Calculated properties

crystal & symmetry & case & theory & result \\
\hline
trigonal BeS & P-3m1 & -1% (0001) biaxial strain & HSE06+D3 & theoretical Eg (direct) 5.933 eV; E_strained − E_unstrained 2.266 meV atom⁻¹; average in-plane stress (tensile positive) -2.288 GPa \\
monoclinic FeNaKCl4 & P2_1 & - & r2SCAN+U+rVV10 & energy above the hull (EAH) 67 meV atom⁻¹; density ρ 2.39 g/cm^3 \\
cubic WMnSrBaO6 (1 1 0) & F-43m & terminated by 2 O, with BaSrMnWO2 beneath, from the bulk band edges & HSE06 & E_vac − E_CBM 2.60 eV \\
Pt2RhIn & P4/mmm & - & r2SCAN & nearest-neighbour Pt–Pt distance 2.78 Å; dNN(Rh–In) 2.78 Å \\